Calculated properties

r2SCAN+rVV10 predicts that the (110) facet of NaCl-type dysprosium monoantimonide (terminated by DySb over DySb) has a γ_surf of 1.4 J/m^2.
r2SCAN+SOC predicts that the (110) facet of IrMo (#123) (slab thickness = 3.9 Å) has a γ_surf of 3.2 J/m^2.
GGA-PBEsol gives the (01-12) surface of NaY2S3 (P-3m1) a γ_surf of 0.6 J/m^2.
r²SCAN predicts that the (100) facet of spinel Ti₂LiO₄ has a γ_surf of 1.1 J/m^2.
r2SCAN+rVV10 predicts that the (0001) facet of Rh₂Pt₃Se₁₀ (#164) has a γ_surf of 0.2 J/m^2.
r2SCAN+rVV10 gives the (170) facet of Bi₃In₄ (#63) a γ_surf of 0.5 J/m^2.
HSE gives the (10-11) facet of Al₂ZnLa₄ (#166) (slab thickness = 8.9 Å) (remark: doubtful: it includes the strain energy of another functional's geometry) a γ_surf of 1.0 J/m^2.
r²SCAN gives the (111) facet of Ti₃MgLa₂Ba₂O₁₂ (#1) a γ_surf of 1.1 J/m^2.
r²SCAN predicts that the (130) facet of InZn₂Th₂ (#65) has a γ_surf of 1.3 J/m^2.
LDA predicts that the (10-10) facet of Cu₂Pd₃Mg (#164) (slab thickness = 11.1 Å) (remark: doubtful: it includes the strain energy of another functional's geometry) has a γ_surf of 2.2 J/m^2.
r2SCAN+rVV10 gives the (001) facet of anticotunnite sodium monosulfide a γ_surf of 0.5 J/m^2.
MACE-MPA-0 (machine-learned potential) gives the (010) facet of Sc₄BBr₃Cl₂ (#12) (slab thickness = 3.6 Å) a γ_surf of 0.6 J/m^2.
r2SCAN+rVV10 gives the (100) surface of Nb3Sb2Te5 (I-43m) a γ_surf of 1.3 J/m^2.
rVV10 gives the (101) facet of CuRh (#141) (slab thickness = 9.9 Å) (remark: doubtful: it includes the strain energy of another functional's geometry) a γ_surf of 2.1 J/m^2.
r²SCAN predicts that the (310) facet of RuHg₁₂Mg₃S₁₆ (#217) (remark: perhaps lowered by a distortion) has a γ_surf of 0.3 J/m^2.
r²SCAN gives the (51-1) facet of Mo₅Nb₅Si₆ (#8) a γ_surf of 2.5 J/m^2.
r²SCAN predicts that the (011) surface of SnW2O8 (P2/c) has a γ_surf of 0.5 J/m^2.
r²SCAN gives the (001) facet of RhZnF₅ (#15) (terminated by a half-occupied layer of Rh over F) a γ_surf of 0.4 J/m^2.
r²SCAN gives the (221) facet of IrMn₃B (#221) (remark: perhaps lowered by a distortion) a γ_surf of 1.1 J/m^2.
r²SCAN gives the (10-10) surface of Bi3ScO6 (R-3) a γ_surf of 0.4 J/m^2.
r²SCAN predicts that the (210) facet of zinc titanium nitride (#33) has a γ_surf of 1.8 J/m^2.
r²SCAN gives the (10-17) facet of Al₁₆Ga₁₅Ge₂As₃₁ (#160) a γ_surf of 1.1 J/m^2.
r²SCAN predicts that the (20-1) facet of SnCaCl₄ (#12) has a γ_surf of 0.1 J/m^2.
r²SCAN gives the (201) facet of BeS₂ (#205) a γ_surf of 0.2 J/m^2.
r²SCAN predicts that the (112) facet of Ru₂Cr₂La₃SrO₁₂ (#1) has a γ_surf of 1.4 J/m^2.
r2SCAN+rVV10 gives the (011) facet of Sn₃Te₂S (#71) (terminated by a half-occupied layer of S over Sn) a γ_surf of 0.3 J/m^2.
r2SCAN+rVV10 gives the (100) facet of cadmium(II) telluride (#205) a γ_surf of 0.4 J/m^2.
r²SCAN predicts that the (211) facet of Co₅Fe₁₁ (#123) has a γ_surf of 2.9 J/m^2.
r²SCAN gives the (20-1) facet of RhPd₂Te₄ (#12) (terminated by Te over Pd) a γ_surf of 0.2 J/m^2.
LDA predicts that the (100) facet of ordered Ba₀.₅Ca₀.₅ (#129) (slab thickness = 9.3 Å) (remark: doubtful: it includes the strain energy of another functional's geometry) has a γ_surf of 0.7 J/m^2.
r²SCAN predicts that the (001) facet of Ruddlesden–Popper SRO327 (#139) (terminated by O over Sr) has a γ_surf of 0.7 J/m^2.
r²SCAN predicts that the (111) facet of tantalum monoboride (#63) has a γ_surf of 3.3 J/m^2.